[r2SCAN] PaRhAl5 (space group P4/mmm): total spin moment = 0.00 μB/formula unit
[LDA] tetragonal MnPdNi2 (space group P4mm, No. 99) (remark: another spin order may be lower): net moment per formula unit = 5.30 μB